First-principles data

At the r2SCAN with HSE06 band edges level, a Cd vacancy in BeCd₃S₄ (P4̄3m) (remark: further charges may be stable) shows a PL band width W(300 K) for electron capture by the -1 state of 0.40 eV. According to r2SCAN with HSE06 band edges, a Sr-on-Zn antisite defect in Zn₄Cu₂Sr₉O₁₄ (C2/m) (Wyckoff position 4i (0.4, 0, 0.46)) has a PL band width W(300 K) for electron capture by the +1 state of 0.55 eV. At the r2SCAN with HSE06 band edges level, a Li substitutional on Zn in AlZnON (Pmc2₁) (remark: further charges may be stable) shows a PL band width W(300 K) for electron capture by the 0 state of 0.60 eV. At the r2SCAN with HSE06 band edges level, S on F's site in Ba3Sc(CO3)F7 (Cmcm) (site 16h at 0.12 0.24 0.5) (remark: further charges may be stable) shows a PL band width W(300 K) for electron capture by the 0 state of 0.72 eV.